Zn3Al2Se6 (C2); a learned potential, on slabs that it relaxed and DFT didn't; weighted surface energy ⟨γ⟩ from the Wulff construction (slabs optimised with an ML potential, not with DFT): 0.69 J/m2; relative area of the predominant {hkl} family on the equilibrium crystal shape (ECS), from MLIP-optimized slabs without DFT reoptimization: 20 %; Wulff shape flatness (MLIP-relaxed slabs, no DFT relaxation): 1.28; elongation of the equilibrium crystal shape from slabs relaxed with a machine-learned potential rather than DFT: 1.03; equilibrium morphology sphericity (slabs optimised by ML potential, not by DFT): 0.937